{"compound": "hexagonal Sr-Ir-Ga compound SrIr4Ga6", "space_group": "No. 187", "method": "r2SCAN", "number of electrons in occupied 5d states per Ir atom": 8.2, "band center ε_5d − EF of occupied Ir states [eV]": -2.62, "number of electrons in occupied 4s states per Ga atom": 1.1, "band center ε_4s − EF of occupied Ga states [eV]": -6.68, "number of electrons in occupied 4p states per Ga atom": 2.0, "band center ε_4p − EF of occupied Ga states [eV]": -3.89}